Computed values

When Li18SbAs5 (P-62m) is calculated with AM05, the unit cell volume (Z = 1) is 397.9 Å³ and the volume per atom is 16.58 Å³.
When ordered In<sub>0.8</sub>Ga<sub>0.2</sub>P<sub>0.2</sub>As<sub>0.8</sub> (No. 160) is calculated with PET-OMat-S (machine-learned potential), the volume of the unit cell (hexagonal axes) is 835.0 Å³ and the number of atoms in the cell is 30.
We ran PET-OMat-S (machine-learned potential) on BiAlPAs (No. 9) and found that its unit cell volume is 412.0 Å³, its number of formula units Z is 4 and its volume per atom is 25.75 Å³.
When beta-WB (No. 63) is calculated with DFT (PBEsol), the cell volume is 82.10 Å³, the number of atoms in the cell is 8 and the volume per atom is 10.26 Å³.
We ran r²SCAN+rVV10 on PtSnO (P42/mmc) and found that its volume of the conventional unit cell (Z = 4) is 191.0 Å³.
We ran r2SCAN meta-GGA on Hf<sub>2</sub>NiSn<sub>3</sub> intermetallic (No. 166) and found that its cell volume V (hexagonal axes, 18 atoms) is 356.8 Å³.
We ran HSE06 hybrid DFT on ScSbS (No. 129) and found that its cell volume V (Z = 2) is 134.2 Å³.
We ran DFT (PBE) on PtCu<sub>2</sub> intermetallic (No. 227) and found that its unit cell volume (Z = 8) is 313.5 Å³.